DFT results

| compound | space group | theory | cell parameter a [angstrom] | cell parameter along the c axis [angstrom] | density [g/cm³] | nearest-neighbor distance averaged over all atoms [angstrom] | shortest bond length from P to its first coordination sphere [angstrom] | first-shell P bond distance (max.) [angstrom] |
|---|---|---|---|---|---|---|---|---|
| InGa2AlP4 | P-4m2 | DFT (r2SCAN) | 3.930 | 11.18 | 3.896 | 2.392 | 2.372 | 2.519 |